{"formula": "Pnma Co₂Si(001) covered by P6/mmm La₁₀Si₈O₃(10-10)", "xc": "r2SCAN+rVV10", "W_sep [J/m²]": 2.84, "closest atomic contact across the interface [angstrom]": 2.22, "contact potential difference Φ(film) − Φ(substrate) [eV]": -1.81}
{"formula": "P-4m2 Ga₂AsP(100) [zincblende (110)] covered by F-43m CuCl(110), coincidence cell 3", "xc": "r2SCAN+rVV10", "W_sep [J/m²]": 0.82, "minimum atom–atom separation across the interface [angstrom]": 2.17, "dipole at the interface [eV]": 0.24}
{"formula": "Fm-3m ThO₂(110) covered by Pnma SrHfO₃(001)", "xc": "r2SCAN+rVV10", "W_sep [J/m²]": 1.38, "closest atomic contact across the interface [angstrom]": 2.37, "interfacial dipole energy [eV]": 1.45}
{"formula": "P4₂/mnm SnO₂(100) covered by P6/mmm YGa₂(10-11)", "xc": "r2SCAN+rVV10", "remark": "this method failed a lab check: work of separation", "W_sep [J/m²]": 2.31}